Computed values

TaP (tantalum phosphide) (P63/mmc, #194) (in the VP lattice) was studied in DFT (PBEsol), where its mean nearest-neighbour distance equals 2.369 angstrom and its average nearest-neighbor distance at the 6-coordinate Ta site equals 2.369 angstrom. In2AlN3 (indium aluminum nitride) (P-3m1, #164) (+2.4% [0001] uniaxial strain, lateral dimensions fixed) was studied in DFT (PBEsol), where its mean nearest-neighbour distance equals 2.218 angstrom, its min. N–1NN distance equals 2.135 angstrom and its longest N–X distance (X = first-shell neighbor) equals 2.332 angstrom. The (0 0 1) surface of PdBiSb (palladium bismuth antimonide) (P-1, #2) (6.3 Å thick layer) was studied in DFT (PBE), where its mean nearest-neighbour distance equals 2.779 angstrom, its height difference between the highest and lowest nuclei in the film equals 4.324 angstrom and its minimum interatomic distance equals 2.754 angstrom. Within PBE+D3(BJ), an atomically thin sheet of Ge3Si3P4As2 (Cm, #8) (layer count 1) is found to have a mean nearest-neighbour distance of 2.323 angstrom, a thickness between the outermost atoms of 4.993 angstrom, a unit cell dimension a of 3.615 angstrom and a b-axis lattice constant of 20.95 angstrom.